DFT results

Q: What does r2SCAN+rVV10 give for CsAgBrCl (P4/nmm)?
A: The electron mass (in the ab plane) is 0.28 m_e and the electron mass (along c) is 0.42 m_e.

Q: What does r2SCAN+rVV10 with HSE06 band edges give for NaCl-type HoAs(100) on orthorhombic RuGa₂(010) (remark: this method failed a lab check: a barrier's change between two metals on one substrate; 4f levels left out)?
A: The electron barrier is 0.76 eV and the hole barrier is -0.17 eV.

Q: What does DFT (LDA) give for Al₄NiTi (P-1) (remark: doubtful: it includes the strain energy of another functional's geometry)?
A: The formation energy is -0.4 eV per atom.

Q: What does ensemble Monte Carlo (on r2SCAN's valleys corrected by HSE06) give for AlS (P6₃/mmc) (bands: hse06, direction: fastest, kelvin: 300, field: 100, length: 50) (remark: still rising where the simulation ends)?
A: The maximum drift velocity of electrons is 1.02 10⁷ cm/s.

Task: estimate the DFT (r2SCAN) result for α-RuP₄(010) surface (top layer P, then P and Ru).
Answer: surface energy 1.5 J/m²

Q: What does DFT (LDA) give for a 2D form of SiP (two monolayers in the same orientation, phosphorus above phosphorus)?
A: The binding energy of the two layers is 0.072 J/m².

Task: estimate the DFT (r2SCAN) result for OsMn₃Ta₄ (Pmmm).
Answer: density 15.31 g/cm³, energy above competing phases 19 meV/atom, cohesive energy 6.41 eV/atom and states at Fermi level 0.24 per eV per atom

Task: estimate the r2SCAN+rVV10 result for Bi₂AuSr₄ (R-3m).
Answer: formation energy -0.9 eV per atom

Task: estimate the r2SCAN+rVV10 result for Pm-3m YPt3(100) on Im-3m Cr(100).
Answer: work of separation 5.08 J/m², shortest distance across 2.66 Å and contact potential 1.50 eV

Q: What does DFT (r2SCAN) give for Ir₄NiY₅ (P4/mmm)?
A: The mean Bader charge (Y) is 1.66 e, the mean Bader charge (Ni) is -1.33 e and the mean Bader charge (Ir) is -1.74 e.

Q: What does HLE16 give for SiP₂O₆F₂ (P-3) ((0001) biaxial strain, ε = -1.5%) (remark: doubtful)?
A: The hole mass (harmonic mean over directions) is 3.517 m_e.

Task: estimate the r2SCAN+rVV10 shifted to the HSE06 gap result for PuSr₂S₄ (Pbam).
Answer: refractive index at 589 nm (along a) 2.53, refractive index at 589 nm (along b) 2.69 and refractive index at 589 nm (along c) 2.76

Task: estimate the DFT (r2SCAN) result for CdSc₃C (Pm-3m) (remark: the magnetic order is undecided).
Answer: largest atomic moment 0.11 μB, magnetisation 0.10 T and size of the spin polarisation at Fermi level 50 %

Task: estimate the r2SCAN+rVV10 result for amorphous In-Mg-O (cation ratio In:Mg = 79:21) (remark: a learned potential made the glass).
Answer: electronic dielectric constant 4.32 and static dielectric constant 15.9

Q: What does r2SCAN+U give for Mg6ZnVO8 (P4/mmm) (at 300 K)?
A: The frequency below which heat is carried in 100 nm grains (50%) is 202 cm-1 and the frequency below which heat is carried in 100 nm grains (90%) is 382 cm-1.

Task: estimate the hybrid DFT (HSE06) result for a (110) thin film of PbSbO₂I (thickness t ≈ 11 Å (ordered-cell indices), Br substitution at the outermost I sites).
Answer: electron affinity 3.1 eV